First-principles data

MnPd₇Sb₂Te₂ [I4/mmm]; DFT-r2SCAN; Sb 5p orbital occupancy per atom 3.2; E_F-referenced center of mass of the occupied Sb 5p partial DOS -3.35 eV; Te 5s orbital occupancy per atom 1.8; E_F-referenced center of mass of the occupied Te 5s partial DOS -11.60 eV; Te 5p orbital occupancy per atom 4.1; E_F-referenced center of mass of the occupied Te 5p partial DOS -3.39 eV
C₄H₉NO₂ [C2/c]; r2SCAN+rVV10; N 2p orbital occupancy per atom 3.9; band center ε_2p − E_VBM of occupied N states -6.86 eV
MoCrGa [I4mm]; DFT-r2SCAN; Mo 4d orbital occupancy per atom 5.3; E_F-referenced center of mass of the occupied Mo 4d partial DOS -2.54 eV; Cr 3d orbital occupancy per atom 5.1; E_F-referenced center of mass of the occupied Cr 3d partial DOS -2.27 eV; Ga 4s orbital occupancy per atom 1.0; E_F-referenced center of mass of the occupied Ga 4s partial DOS -7.51 eV
Rb₅CmO₄ [Pmmn]; r2SCAN+rVV10; O 2p orbital occupancy per atom 5.1; band center ε_2p − E_VBM of occupied O states -1.54 eV
TiGa2 [Cmmm]; DFT-r2SCAN; Ti 3d orbital occupancy per atom 3.0; E_F-referenced center of mass of the occupied Ti 3d partial DOS -1.77 eV; Ga 4s orbital occupancy per atom 1.0; E_F-referenced center of mass of the occupied Ga 4s partial DOS -6.82 eV; Ga 4p orbital occupancy per atom 2.2; E_F-referenced center of mass of the occupied Ga 4p partial DOS -3.91 eV
LuPSe₄ [P1̄]; r2SCAN+rVV10; Lu 5d orbital occupancy per atom 1.8; Lu 4f orbital occupancy per atom 14; band center ε_4f − E_VBM of occupied Lu states -4.51 eV; P 3p orbital occupancy per atom 2.9; Se 4p orbital occupancy per atom 4.4; band center ε_4p − E_VBM of occupied Se states -2.33 eV
C16H15N3OS [P-1]; r2SCAN+rVV10; C 2p orbital occupancy per atom 2.8; band center ε_2p − E_VBM of occupied C states -4.87 eV; H 1s orbital occupancy per atom 0.7; band center ε_1s − E_VBM of occupied H states -5.65 eV; O 2p orbital occupancy per atom 4.3; band center ε_2p − E_VBM of occupied O states -4.80 eV
CePd₂Sn₂ [P2₁/m]; DFT-r2SCAN; Sn 5s orbital occupancy per atom 1.4; E_F-referenced center of mass of the occupied Sn 5s partial DOS -7.72 eV; Sn 5p orbital occupancy per atom 2.7; E_F-referenced center of mass of the occupied Sn 5p partial DOS -2.91 eV
Ti₃Nb₃Sn₂ [Pmm2]; DFT-r2SCAN; Sn 5p orbital occupancy per atom 3.1; E_F-referenced center of mass of the occupied Sn 5p partial DOS -3.14 eV
BaNiRuP₂ [I4̄m2]; DFT-r2SCAN; Ba 5p orbital occupancy per atom 6.0; E_F-referenced center of mass of the occupied Ba 5p partial DOS -14.12 eV; Ni 3d orbital occupancy per atom 8.8; E_F-referenced center of mass of the occupied Ni 3d partial DOS -2.73 eV; Ru 4d orbital occupancy per atom 7.5; E_F-referenced center of mass of the occupied Ru 4d partial DOS -3.47 eV
C₁₀H₈ClMnN₃O₂ [P1̄]; r2SCAN+rVV10; N 2p orbital occupancy per atom 3.2; band center ε_2p − E_VBM of occupied N states -5.51 eV; H 1s orbital occupancy per atom 0.6; band center ε_1s − E_VBM of occupied H states -6.80 eV; Cl 3p orbital occupancy per atom 5.7; band center ε_3p − E_VBM of occupied Cl states -3.09 eV
Fe₁₁Co₅ [P4/mmm]; DFT-r2SCAN; Fe 3d orbital occupancy per atom 6.7; E_F-referenced center of mass of the occupied Fe 3d partial DOS -2.72 eV; Co 3d orbital occupancy per atom 7.8; E_F-referenced center of mass of the occupied Co 3d partial DOS -2.65 eV
SrCaMnWO₆ [F4̄3m]; r2SCAN+U; Mn 3d orbital occupancy per atom 5.2; band center ε_3d − E_VBM of occupied Mn states -2.29 eV; W 5d orbital occupancy per atom 3.0; band center ε_5d − E_VBM of occupied W states -6.25 eV; O 2p orbital occupancy per atom 5.1; band center ε_2p − E_VBM of occupied O states -4.18 eV
MgAg₂Sb [P4/mmm]; DFT-r2SCAN; Ag 4d orbital occupancy per atom 9.9; E_F-referenced center of mass of the occupied Ag 4d partial DOS -5.27 eV; Sb 5s orbital occupancy per atom 1.8; E_F-referenced center of mass of the occupied Sb 5s partial DOS -9.70 eV; Sb 5p orbital occupancy per atom 4.3; E_F-referenced center of mass of the occupied Sb 5p partial DOS -3.42 eV
SnBSe₃ [P1]; r2SCAN+rVV10; Sn 5s orbital occupancy per atom 1.8; band center ε_5s − E_VBM of occupied Sn states -5.79 eV; Sn 5p orbital occupancy per atom 1.8; B 2p orbital occupancy per atom 2.3; Se 4p orbital occupancy per atom 4.2; band center ε_4p − E_VBM of occupied Se states -3.22 eV
Sc₅Rh₄Ag [P4/mmm]; DFT-r2SCAN; Sc 3d orbital occupancy per atom 1.8; E_F-referenced center of mass of the occupied Sc 3d partial DOS -2.49 eV; Rh 4d orbital occupancy per atom 8.4; E_F-referenced center of mass of the occupied Rh 4d partial DOS -2.90 eV; Ag 4d orbital occupancy per atom 9.8; E_F-referenced center of mass of the occupied Ag 4d partial DOS -5.42 eV